Task: estimate the r2SCAN+rVV10 result for BaTiSe3 (space group C2221).
Answer: intensity reflection coefficient at 450 nm 30 %, intensity reflection coefficient at 550 nm 33 %, intensity reflection coefficient at 633 nm 37 % and intensity reflection coefficient at 650 nm 37 %

Task: estimate the r2SCAN result for Ni₂SbTe (space group No. 57).
Answer: intensity reflection coefficient at 450 nm 38 %, intensity reflection coefficient at 550 nm 58 %, intensity reflection coefficient at 633 nm 67 % and intensity reflection coefficient at 650 nm 69 %

Q: What does r2SCAN give for Ba₃Pd₂Al₉ (space group No. 71)?
A: The intensity reflection coefficient at 450 nm is 55 %, the intensity reflection coefficient at 550 nm is 55 %, the intensity reflection coefficient at 633 nm is 55 % and the intensity reflection coefficient at 650 nm is 54 %.

Task: estimate the r2SCAN result for MgCu₅Al₂ (space group No. 123).
Answer: intensity reflection coefficient at 450 nm 57 %, intensity reflection coefficient at 550 nm 48 %, intensity reflection coefficient at 633 nm 37 % and intensity reflection coefficient at 650 nm 43 %